{"formula": "Fe2CrO5", "sg": "Cmcm, orthorhombic", "xc": "r²SCAN+U", "largest spin magnetic moment in an atom-centered sphere [μ_B]": 3.88, "energy change from the most favourable altermagnetic order to the most favourable competing order [meV per magnetic atom]": -71}
{"formula": "AgHI", "sg": "C2/m, monoclinic", "xc": "r²SCAN shifted to the HSE06 gap + SOC", "direct optical absorption onset E_onset at 1 μm⁻¹ [eV]": 3.00, "computed offset of the absorption onset above the band gap [eV]": 0.02, "direct optical absorption onset E_onset at 10 μm⁻¹ [eV]": 4.05, "absorption coefficient at 589 nm from direct transitions [per μm]": 0.00, "photovoltaic efficiency limit of a 0.5 μm film from direct optical transitions [%]": 4.3}
{"formula": "Ba2Bi2O7", "sg": "Imma, orthorhombic", "case": "point defect F_O, lattice site 8h, frac. coords 0 0.09 0.29, host decomposition products as atomic reservoirs", "xc": "r²SCAN with HSE06 band edges", "remark": "further charges may be stable", "defect formation energy E^f for a mid-gap Fermi level [eV]": -0.47}
{"formula": "Nb2V3Mo", "sg": "R-3m, rhombohedral", "xc": "r2SCAN meta-GGA", "imaginary part of the dielectric constant due to interband transitions at 3 eV": 19, "imaginary part of the dielectric constant due to interband transitions at 5 eV": 15}
{"formula": "ZrHf2CuN", "sg": "P4/mmm, tetragonal", "xc": "HSE06 hybrid DFT", "computed E_gap [eV]": 0.00}
{"formula": "V3CrGa2N2", "sg": "P3m1, trigonal", "xc": "r2SCAN meta-GGA", "max. atomic moment [μ_B]": 2.16, "net magnetization [T]": 0.00, "absolute spin polarisation at the Fermi level [%]": 0.00, "energy of the lowest non-ferromagnetic order relative to the ferromagnetic state [meV per magnetic atom]": -36}
{"formula": "melt-quenched amorphous Zn–Si–W–O (22.6 at.% Zn, 8 at.% Si, 7.7 at.% W and 61.7 at.% O)", "xc": "r²SCAN+rVV10", "remark": "a learned potential made the glass", "average BEC of O [e]": -1.86, "average BEC of Si [e]": 3.33, "average BEC of W [e]": 4.84, "average BEC of Zn [e]": 2.23}
{"formula": "La3Nb0.7Sb0.3O7", "sg": "Cmcm", "case": "random alloy", "xc": "HSE06 hybrid DFT", "remark": "The cell didn't keep the structure that is given, since the atoms of one kind of site moved 0.17 Å together, so its values are those of a distorted form", "computed band-gap energy (incl. SOC) [eV]": 4.58, "computed min. direct gap [eV]": 4.66}
{"formula": "BaTiAs2", "sg": "Cmcm, orthorhombic", "xc": "r²SCAN+rVV10", "closest Ti–As contact distance [Å]": 2.38, "closest Ba–As contact distance [Å]": 3.40}
{"formula": "YAl7N8", "sg": "Cm, monoclinic", "case": "holes", "xc": "HSE06 + SOC", "remark": "The holes are so heavy that they may hop rather than move in bands, which the calculation assumes", "thermoelectric power at 300 K and a carrier density of 1e+18 cm⁻³ [μV K⁻¹]": 724, "thermoelectric power at 300 K and a carrier density of 1e+19 cm⁻³ [μV K⁻¹]": 526, "thermoelectric power at 300 K and a carrier density of 1e+20 cm⁻³ [μV K⁻¹]": 329, "thermoelectric power at 300 K and a carrier density of 1e+21 cm⁻³ [μV K⁻¹]": 143}
{"formula": "bilayer HfSe2", "xc": "r²SCAN+rVV10", "remark": "this method failed a lab check: work of separation", "W_sep [J/m²]": 0.284}
{"formula": "MgSiTe5", "sg": "I-4", "xc": "an independent-particle absorption spectrum (r²SCAN+rVV10, shifted to HSE06's gap)", "computed absorption onset relative to the band gap [eV]": 0.09, "Δn at 589 nm": 3.095, "optical constant n at 589 nm": 5.63}
{"formula": "LaFeRuSi2", "sg": "I-4m2, tetragonal", "xc": "r2SCAN meta-GGA", "computed E_gap [eV]": 0.00}
{"formula": "RaMnF4", "sg": "Cmc2_1, orthorhombic", "xc": "r²SCAN+U", "formation energy [eV per atom]": -3.54}
{"formula": "C5H10F2N2", "sg": "C2/c, monoclinic", "xc": "r²SCAN+rVV10 shifted to the HSE06 gap", "direct optical absorption onset E_onset at 1 μm⁻¹ [eV]": 6.97, "computed offset of the absorption onset above the band gap [eV]": 0.17, "direct optical absorption onset E_onset at 10 μm⁻¹ [eV]": 7.77, "absorption coefficient at 589 nm from direct transitions [per μm]": 0.00, "photovoltaic efficiency limit of a 0.5 μm film from direct optical transitions [%]": 0.0}
{"formula": "Cs2RbGa9", "sg": "I-4m2, tetragonal", "xc": "r2SCAN meta-GGA", "average QTAIM atomic volume of Cs [Å^3]": 33.7, "average QTAIM atomic volume of Rb [Å^3]": 26.5, "average QTAIM atomic volume of Ga [Å^3]": 23.6}